DFT results

When tetragonal Zr2Pd3Cd (P4/mmm, #123) is calculated with r2SCAN, the cell volume is 109.0 Å³, the number of formula units Z is 1 and the volume per atom is 18.17 Å³. We ran r2SCAN+rVV10 on rhombohedral BiInS2 (R-3m, #166) and found that its cell volume V (hexagonal axes) is 307.0 Å³ and its number of atoms in the cell is 12.